Computed values

## Zr4C2As [Cmcm, orthorhombic]
r2SCAN meta-GGA results
number of interstitial electrons per formula unit: 0.03

## intermetallic Sr5AuZn2 [I4/mcm, tetragonal]
r2SCAN meta-GGA results
number of interstitial electrons per formula unit: 0.16